r²SCAN+U+rVV10 gives Cs2NiMnCl6 (space group P-3m1) a calculated energy band gap of 2.7 eV.

r2SCAN gives Ta2TcN2 (space group I4/mmm) a mass density of 14.20 g/cm^3, a cohesive energy (E_coh) of 7.44 eV per atom and a N(EF) of 0.106 per eV per atom.